barium diazenide (BaN<sub>2</sub>) (space group I4/mmm) | PBEsol | unit cell volume 106.4 Å³ | number of formula units Z 2
monoclinic LiLaAg₁₅Ga₈Al₇Se₃₂ (space group P2) | HSEsol | unit cell volume 1562 Å³ | number of formula units Z 1
Cd<sub>5</sub>S<sub>2</sub>Te<sub>3</sub> (space group R-3m) | r2SCAN | unit cell volume (hexagonal axes, 30 atoms) 747.8 Å³
BrCl<sub>6</sub>Pb<sub>2</sub>Tl (space group C2/m) | r2SCAN+rVV10 | unit cell volume (Z = 4) 1132 Å³
Hf<sub>3</sub>VN (hafnium vanadium nitride) (space group Pm-3m) | PET-OMat-S (machine-learned potential) | unit cell volume (Z = 1) 85.10 Å³
Al<sub>2</sub>Ga<sub>4</sub>N<sub>4</sub>PSb (space group Cm) | r2SCAN+SOC | unit cell volume 351.1 Å³ | number of formula units Z 2
Cd2AsCl (space group R-3m) | PET-OMAD-S (machine-learned potential) | unit cell volume (hexagonal axes) 276.8 Å³ | number of formula units Z 3 | volume per atom 23.07 Å³
GaP (space group Pa-3) | r2SCAN | unit cell volume 299.4 Å³ | number of atoms in the cell 16 | volume per atom 18.71 Å³
CaRuF<sub>6</sub> (calcium ruthenium fluoride) (space group R-3) | r2SCAN | unit cell volume (hexagonal axes) 359.3 Å³ | number of formula units Z 3 | volume per atom 14.97 Å³
Ta3Mo4 (space group R3m) | PBEsol | unit cell volume (hexagonal axes, Z = 3) 340.5 Å³ | volume per atom 16.21 Å³
KBaTa<sub>2</sub>O<sub>6</sub> (potassium barium tantalum oxide) (space group P4/mmm) | r2SCAN | unit cell volume 132.2 Å³ | number of formula units Z 1 | volume per atom 13.22 Å³
Cd<sub>2</sub>SSe<sub>2</sub>Sn<sub>2</sub>Te (space group Cm) | rev-vdW-DF2 | unit cell volume 432.8 Å³ | number of formula units Z 2